First-principles data

MgAg9Al2 (P4/mmm) was studied in r2SCAN meta-GGA, where its distance to the convex hull equals 33 meV atom⁻¹, its atomisation energy per atom equals 2.95 eV atom⁻¹, its density of states at the Fermi level equals 0.27 per eV per atom, its band-structure Sommerfeld coefficient γ_band equals 7.6 mJ/(mol K²) and its density equals 8.57 g/cm^3. intermetallic V₄CrNi (P4/mmm) was studied in r2SCAN meta-GGA, where its distance to the convex hull equals 84 meV atom⁻¹, its atomisation energy per atom equals 4.50 eV atom⁻¹, its density of states at the Fermi level equals 0.91 per eV per atom, its band-structure Sommerfeld coefficient γ_band equals 12.84 mJ/(mol K²) and its density equals 6.92 g/cm^3. Within r2SCAN meta-GGA, scandium zirconium oxide (Sc₃ZrO) (Cm) is found to have a distance to the convex hull of 34 meV atom⁻¹, an atomisation energy per atom of 5.38 eV atom⁻¹, a density of states at the Fermi level of 0.59 per eV per atom, a band-structure Sommerfeld coefficient γ_band of 7.00 mJ/(mol K²) and a density of 4.19 g/cm^3. copper tantalum sulfide (CuTa₄S₈) (P-1) was studied in r2SCAN+rVV10, where its distance to the convex hull equals 0.0 meV atom⁻¹, its atomisation energy per atom equals 5.94 eV atom⁻¹, its density of states at the Fermi level equals 0.41 per eV per atom, its band-structure Sommerfeld coefficient γ_band equals 12.5 mJ/(mol K²), its density equals 7.21 g/cm^3 and its E_form (SOC) equals -1.154 eV atom⁻¹. Within r2SCAN meta-GGA, intermetallic La₂Mg₃Co₂Al (Cm) is found to have a distance to the convex hull of 122 meV atom⁻¹, an atomisation energy per atom of 3.36 eV atom⁻¹, a density of states at the Fermi level of 0.63 per eV per atom, a band-structure Sommerfeld coefficient γ_band of 11.84 mJ/(mol K²) and a density of 4.85 g/cm^3. intermetallic Fe₂RhCu (Cmmm) was studied in r2SCAN meta-GGA, where its distance to the convex hull equals 123 meV atom⁻¹, its atomisation energy per atom equals 4.69 eV atom⁻¹, its density of states at the Fermi level equals 0.56 per eV per atom, its band-structure Sommerfeld coefficient γ_band equals 5.32 mJ/(mol K²) and its density equals 9.10 g/cm^3. Within r2SCAN meta-GGA, Co₄Y₃B₄N₃ (I4/mmm) is found to have a distance to the convex hull of 34 meV atom⁻¹, an atomisation energy per atom of 6.02 eV atom⁻¹, a density of states at the Fermi level of 0.22 per eV per atom, a band-structure Sommerfeld coefficient γ_band of 7.3 mJ/(mol K²) and a density of 6.47 g/cm^3. Hf₂As₂TeS (Imm2) was studied in r2SCAN meta-GGA, where its distance to the convex hull equals 99 meV atom⁻¹, its atomisation energy per atom equals 4.98 eV atom⁻¹, its density of states at the Fermi level equals 0.08 per eV per atom, its band-structure Sommerfeld coefficient γ_band equals 1.14 mJ/(mol K²), its density equals 8.85 g/cm^3 and its E_form (SOC) equals -1.029 eV atom⁻¹. Within r2SCAN meta-GGA, titanium iron antimonide (Ti₂Fe₃Sb₂) (R3m) is found to have a distance to the convex hull of 101 meV atom⁻¹, an atomisation energy per atom of 4.29 eV atom⁻¹, a density of states at the Fermi level of 0.20 per eV per atom, a band-structure Sommerfeld coefficient γ_band of 3.29 mJ/(mol K²), a density of 7.89 g/cm^3 and an E_form (SOC) of -0.221 eV atom⁻¹. intermetallic Ti₇Cr₆ (C2/m) was studied in r2SCAN meta-GGA, where its distance to the convex hull equals 153 meV atom⁻¹, its atomisation energy per atom equals 3.98 eV atom⁻¹, its density of states at the Fermi level equals 0.82 per eV per atom, its band-structure Sommerfeld coefficient γ_band equals 25.0 mJ/(mol K²) and its density equals 5.42 g/cm^3. Within r2SCAN meta-GGA, Ni2SnP (Pnma) is found to have a distance to the convex hull of 0.0 meV atom⁻¹, an atomisation energy per atom of 4.38 eV atom⁻¹, a density of states at the Fermi level of 0.30 per eV per atom, a band-structure Sommerfeld coefficient γ_band of 2.84 mJ/(mol K²), a density of 7.65 g/cm^3 and an E_form (SOC) of -0.393 eV atom⁻¹. intermetallic Hf₄AgIn (Cmmm) was studied in r2SCAN meta-GGA, where its distance to the convex hull equals 26 meV atom⁻¹, its atomisation energy per atom equals 5.26 eV atom⁻¹, its density of states at the Fermi level equals 0.68 per eV per atom, its band-structure Sommerfeld coefficient γ_band equals 9.60 mJ/(mol K²), its density equals 12.25 g/cm^3 and its E_form (SOC) equals -0.135 eV atom⁻¹.